Simulation summary

Formula, Symmetry, Functional, Remark, Result
Mo₂N(001)/CaSe(100) stack, -, r2SCAN+rVV10, this method failed a lab check: work of separation, work of interfacial separation 1.10 J m-2
Ga₂Pt₂LaCa, P3̄m1, DFT-r2SCAN, -, CIELAB lightness 75; a* coordinate in CIELAB color space 1; b* coordinate in CIELAB colour space 11; chroma (C*ab) 11